DFT results

Calculations on Ba2Zn2SeS3 (space group Pm) with DFT-HSE06 yield a formation energy referenced to the P42/m phases of BaZnSe2 and BaZnS2 of 0.286 meV per atom.